Calculated properties

According to PBEsol+DMFT, NbTa2Mo (space group Fm-3m) has a Sommerfeld coefficient γ of 10.876 mJ/(mol K²). At the r2SCAN, harmonic, at constant volume level, MoHf5Si4 (space group P4/m) shows a r2SCAN harmonic phonon heat capacity at 298 K of 223 J/(mol K). According to PBEsol+DMFT, TiZrTe4 (space group P2/m) has a Sommerfeld coefficient γ of 5.340 mJ/(mol K²). At the r2SCAN level, pyrochlore Ti2Y2O7 (space group Fd-3m) shows a heat capacity at constant volume (50 K) of 36 J/(mol K), a heat capacity at constant volume (100 K) of 89 J/(mol K), a heat capacity at constant volume (200 K) of 170 J/(mol K), a heat capacity at constant volume (298 K) of 213 J/(mol K), a heat capacity at constant volume (600 K) of 255 J/(mol K) and a heat capacity at constant volume (1000 K) of 267 J/(mol K). According to PBEsol+DMFT, Sn2Rh (space group I4/mcm) has a Sommerfeld coefficient γ of 2.892 mJ/(mol K²). At the r2SCAN level, InCuS2 (space group R3m) shows an energy above the ground-state hull of 73 meV/atom, a cohesion energy of 3.62 eV per atom, a total density of states (TDOS) at EF of 0.09 per eV per atom, a bare Sommerfeld coefficient of 0.84 mJ/(mol K²) and a calculated density of 4.74 g/cm3. Experimentally, InCuS2 (chalcopyrite, I-42d) has a density of 4.75 g/cm³. According to r2SCAN, TaAlSi (space group Fdd2) has an energy above the ground-state hull of 69 meV/atom, a cohesion energy of 5.78 eV per atom, a total density of states (TDOS) at EF of 0.29 per eV per atom, a bare Sommerfeld coefficient of 2.01 mJ/(mol K²), a calculated density of 8.51 g/cm3 and a formation energy per atom including spin-orbit coupling of -0.379 eV per atom. At the PBEsol, harmonic, at constant volume level, Fe2ThB2 (space group Fddd) shows a constant-volume heat capacity at 298 K (PBEsol, harmonic approximation) of 97.5 J/(mol K). According to r2SCAN+rVV10, ITZO glass (In:Zn:Sn = 64:22:14) (remark: a learned potential made the glass) has a phonon contribution to the entropy at 300 K of 2.68 k_B per atom and a ZPVE of 60.6 meV/atom. According to PBEsol+DMFT, Co2Ta (space group I4/mmm) has a Sommerfeld coefficient γ of 50.37 mJ/(mol K²). According to r2SCAN, Ti3NbMn (space group C2/m) has an energy above the ground-state hull of 81 meV/atom, a cohesion energy of 4.71 eV per atom, a total density of states (TDOS) at EF of 0.92 per eV per atom, a bare Sommerfeld coefficient of 10.85 mJ/(mol K²) and a calculated density of 5.93 g/cm3. At the r2SCAN level, Cd4AsP7 (space group P2) shows a mean linear thermal expansivity at 300 K of 8.239 10⁻⁶/K, a heat-capacity-weighted average of the mode Grüneisen parameters at 300 K of 0.777, an isobaric heat capacity at 300 K of 268.1 J/(mol K) and a standard entropy at 298.15 K of 371.2 J/(mol K). According to r2SCAN+rVV10, PbRb2IBr6 (space group P-1) has an energy above the ground-state hull of 105 meV/atom, a cohesion energy of 2.58 eV per atom, a total density of states (TDOS) at EF of 0.24 per eV per atom, a bare Sommerfeld coefficient of 5.6 mJ/(mol K²), a calculated density of 4.53 g/cm3 and a formation energy per atom including spin-orbit coupling of -1.051 eV per atom. At the r2SCAN level, Pt2Mg3Y4 (space group P2/m) shows an energy above the ground-state hull of 46 meV/atom, a cohesion energy of 4.33 eV per atom, a total density of states (TDOS) at EF of 0.69 per eV per atom, a bare Sommerfeld coefficient of 14.67 mJ/(mol K²), a calculated density of 5.96 g/cm3 and a formation energy per atom including spin-orbit coupling of -0.661 eV per atom. At the r2SCAN level, La5CoIn (space group P4/mmm) shows an energy above the ground-state hull of 64 meV/atom, a cohesion energy of 4.02 eV per atom, a total density of states (TDOS) at EF of 1.18 per eV per atom, a bare Sommerfeld coefficient of 19.46 mJ/(mol K²) and a calculated density of 6.77 g/cm3. At the r2SCAN level, Sc5Ga4 (space group C2/m) shows an energy above the ground-state hull of 39 meV/atom, a cohesion energy of 4.12 eV per atom, a total density of states (TDOS) at EF of 0.61 per eV per atom, a bare Sommerfeld coefficient of 12.96 mJ/(mol K²) and a calculated density of 4.57 g/cm3. According to PBEsol+DMFT, WV2TaTe8 (space group Imm2) has a Sommerfeld coefficient γ of 42.17 mJ/(mol K²). According to PBEsol+DMFT, Ga2CoRu (space group Fm-3m) has a Sommerfeld coefficient γ of 4.008 mJ/(mol K²). According to r2SCAN, Al4PdLaGe2 (space group R-3m) has an energy above the ground-state hull of 0.0 meV/atom, a cohesion energy of 4.41 eV per atom, a total density of states (TDOS) at EF of 0.20 per eV per atom, a bare Sommerfeld coefficient of 3.68 mJ/(mol K²) and a calculated density of 5.06 g/cm3. At the PBEsol+DMFT level, VPt4Si5 (space group P3m1) (+0.8% biaxial strain in the (0001) plane) shows a Sommerfeld coefficient γ of 9.67 mJ/(mol K²). According to PBEsol+DMFT, Ru2Co7Y3 (space group R-3m) has a Sommerfeld coefficient γ of 106.93 mJ/(mol K²). According to r2SCAN, Zn11Ca (space group I41/amd) has a phonon entropy at 50 K of 48 J/(mol K), a phonon entropy at 100 K of 160 J/(mol K), a phonon entropy at 200 K of 331 J/(mol K), a phonon entropy at 298 K of 444 J/(mol K), a phonon entropy at 600 K of 648 J/(mol K) and a phonon entropy at 1000 K of 800 J/(mol K). At the r2SCAN level, YZr2Cu9 (space group R-3m) shows an energy above the ground-state hull of 45 meV/atom, a cohesion energy of 4.36 eV per atom, a total density of states (TDOS) at EF of 0.71 per eV per atom, a bare Sommerfeld coefficient of 20.2 mJ/(mol K²) and a calculated density of 7.91 g/cm3. At the r2SCAN, harmonic, at constant volume level, SiO2 (space group Ia-3d) shows a r2SCAN harmonic phonon heat capacity at 298 K of 44.1 J/(mol K). Experimentally, SiO2 (amorphous, fused silica) has a heat capacity of 43.8 J/(mol K) (293 K). According to r2SCAN+rVV10, Ag5Si2Te7 (space group C2) has an energy above the ground-state hull of 19 meV/atom, a cohesion energy of 3.13 eV per atom, a total density of states (TDOS) at EF of 0.45 per eV per atom, a bare Sommerfeld coefficient of 14.8 mJ/(mol K²), a calculated density of 5.92 g/cm3 and a formation energy per atom including spin-orbit coupling of -0.059 eV per atom. At the r2SCAN level, Al5RuY (space group P4/mmm) shows an energy above the ground-state hull of 52 meV/atom, a cohesion energy of 4.61 eV per atom, a total density of states (TDOS) at EF of 0.32 per eV per atom, a bare Sommerfeld coefficient of 5.25 mJ/(mol K²) and a calculated density of 4.26 g/cm3. At the r2SCAN level, HfZrCTe (space group P-3m1) shows an energy above the ground-state hull of 67 meV/atom, a cohesion energy of 6.48 eV per atom, a total density of states (TDOS) at EF of 0.20 per eV per atom, a bare Sommerfeld coefficient of 1.84 mJ/(mol K²), a calculated density of 9.50 g/cm3 and a formation energy per atom including spin-orbit coupling of -0.991 eV per atom. According to r2SCAN, CeRu2SiC (space group Cmcm) has an energy above the ground-state hull of 0.0 meV/atom, a cohesion energy of 6.41 eV per atom, a total density of states (TDOS) at EF of 0.63 per eV per atom, a bare Sommerfeld coefficient of 7.40 mJ/(mol K²) and a calculated density of 8.19 g/cm3. According to r2SCAN, MnSc3Se6 (space group R3) has an energy above the ground-state hull of 92 meV/atom, a cohesion energy of 4.63 eV per atom, a total density of states (TDOS) at EF of 0.40 per eV per atom, a bare Sommerfeld coefficient of 9.4 mJ/(mol K²) and a calculated density of 4.68 g/cm3. At the PBEsol+DMFT level, V2WSi5Ge (space group C2) shows a Sommerfeld coefficient γ of 11.790 mJ/(mol K²). At the r2SCAN+U level, MgMo2O10P2 (space group P-1) shows a heat capacity at constant volume (50 K) of 27 J/(mol K), a heat capacity at constant volume (100 K) of 90 J/(mol K), a heat capacity at constant volume (200 K) of 190 J/(mol K), a heat capacity at constant volume (298 K) of 249 J/(mol K), a heat capacity at constant volume (600 K) of 327 J/(mol K) and a heat capacity at constant volume (1000 K) of 356 J/(mol K). At the r2SCAN level, In2Ti6CO (space group Fm-3m) shows an energy above the ground-state hull of 56 meV/atom, a cohesion energy of 5.27 eV per atom, a total density of states (TDOS) at EF of 0.52 per eV per atom, a bare Sommerfeld coefficient of 12.2 mJ/(mol K²) and a calculated density of 6.02 g/cm3.